Calculated properties

At the r2SCAN meta-GGA level, Ga₂AlN₃ (space group Immm) shows a volume of the unit cell of 108.4 Å³ and a number of atoms in the cell of 12.

At the DFT (PBEsol) level, HfTaSi₄ (space group F222) shows a volume of the unit cell (24 atoms) of 358.9 Å³.

According to r2SCAN meta-GGA, Pd₂Tl (space group Pnma) has a volume of the unit cell (Z = 4) of 208.4 Å³ and a volume per atom of 17.37 Å³.

At the HSE06 hybrid DFT level, ordered HfTe₀.₅Se₀.₅ (space group Pc) shows a volume of the unit cell (8 atoms) of 170.9 Å³.

According to r2SCAN meta-GGA, Mo3TiC2Ge2 (space group P3m1) has a volume of the unit cell of 106.0 Å³ and a number of formula units Z of 1.

At the PET-OMAD-S (machine-learned potential) level, TiMo₂TaSi₄ (space group Pmm2) shows a volume of the unit cell of 116.9 Å³ and a number of formula units Z of 1.

At the r2SCAN+D3(BJ) level, BiTeI (space group P6₃mc) shows a volume of the unit cell (6 atoms) of 231.8 Å³.

According to PBEsol+D3, KNaMg₂As₂ (space group P4mm) has a volume of the unit cell of 145.8 Å³ and a number of formula units Z of 1.